DFT results

Q: What does r2SCAN meta-GGA give for Ti2PdAl3 [P63/mmc, No. 194]?
A: The electric field gradient Vzz at Ti is -1.03 ×10²¹ V/m², the electric field gradient asymmetry η at the titanium nucleus is 0.00, the unsigned quadrupole coupling constant (QCC) of Ti is 6.15 MHz, the highest zero-field quadrupole resonance frequency of the Ti nuclei is 1.32 MHz, the electric field gradient Vzz at Pd is 3.18 ×10²¹ V/m² and the electric field gradient asymmetry η at the palladium nucleus is 0.00.

Task: estimate the r2SCAN meta-GGA result for Hf3Ni5 [Cmcm, No. 63].
Answer: Im ε_inter at ħω = 3 eV 14 and Im ε_inter at ħω = 5 eV 8.7

Task: estimate the r²SCAN+D3(BJ) result for Ga8Se5S3 [P3m1].
Answer: calculated Eg 1.62 eV

Q: What does r²SCAN+U give for Na3V(AsO4)(CO3) [P21/m, No. 11]?
A: The average Na Bader charge is 0.89 e, the average V Bader charge is 1.55 e, the average C Bader charge is 2.33 e, the average As Bader charge is 2.79 e and the average O Bader charge is -1.33 e.

Task: estimate the r²SCAN+rVV10 result for NaEuHgSb [F-43m, No. 216].
Answer: average volume of sodium atoms by Bader partitioning 9.7 Å3, average volume of europium atoms by Bader partitioning 21.7 Å3, average volume of mercury atoms by Bader partitioning 34.0 Å3 and average volume of antimony atoms by Bader partitioning 44.7 Å3

Task: estimate the r2SCAN meta-GGA result for BaZn(CO3)2 [R-3, No. 148].
Answer: volume per atom 12.4 Å3/atom

Q: What does r2SCAN meta-GGA give for V5Cr4Fe [P4/mmm, No. 123]?
A: The wavelength of the reflectance dip is 720 nm and the reflectivity at the bottom of the spectral dip is 50 %.

Q: What does r2SCAN meta-GGA give for Y3PtAgAuIn3 [P-6, No. 174]?
A: The electric field gradient Vzz at Y is 4.36 ×10²¹ V/m², the electric field gradient asymmetry η at the yttrium nucleus is 0.36, the electric field gradient Vzz at Ag is 6.22 ×10²¹ V/m², the electric field gradient asymmetry η at the silver nucleus is 0.00, the electric field gradient Vzz at In is -8.11 ×10²¹ V/m² and the electric field gradient asymmetry η at the indium nucleus is 0.35.

Q: What does LDA+SOC give for PbZrO3 [Amm2] (-1.5% uniaxial strain along [001])?
A: The calculated min. direct gap is 2.617 eV.

Q: What does r2SCAN meta-GGA give for a dilute Si dopant in BaNb4O6 [P4/mmm, No. 123] (remark: it replaces Nb)?
A: The solution energy E_sol at solute saturation is 3.52 eV and the volume change is -1.4 Å³ per solute atom.

Q: What does r²SCAN+rVV10 give for GeF2 [Pnma, No. 62]?
A: The elastic constant C11 is 36.2 GPa, the elastic constant C12 is 12.3 GPa, the elastic constant C13 is 8.4 GPa, the elastic constant C22 is 63.5 GPa, the elastic constant C23 is 8.9 GPa and the elastic constant C33 is 30.0 GPa.

Task: estimate the r²SCAN+rVV10 result for Na2SrI2Br2 [C2/m, No. 12].
Answer: a-axis hole effective mass 0.56 m₀, effective hole mass parallel to b 3.8 m₀ and effective hole mass along the ab-plane normal 13 m₀

Task: estimate the r²SCAN+rVV10 result for Rb2YUS4 [P2/m].
Answer: distance to the convex hull 4 meV/atom, atomisation energy per atom 5.00 eV per atom, density 4.68 g cm⁻³ and DFT+SOC formation energy -1.952 eV per atom

Task: estimate the vdW-DF3-opt1 result for SrCa2SSe2 [Immm, No. 71] (-3.6% biaxial strain in the (001) plane).
Answer: volume per atom 24.5 Å3/atom

Q: What does r2SCAN meta-GGA give for TiPd4Au3 [I4/mmm, No. 139]?
A: The modulus of rigidity (G) is 47.6 GPa, the E is 131 GPa, the transverse contraction ratio is 0.37, the density is 13.9 g cm⁻³, the incompressibility K is 172 GPa and the universal anisotropy index (5G_V/GR + KV/KR − 6) is 0.44.

Task: estimate the r2SCAN meta-GGA result for SrGdFe4C4 [P4/mmm, No. 123].
Answer: worst-axis ρ0λ 43.3 ×10⁻¹⁶ Ω m² and charge-current spin polarization Pj 0.0 %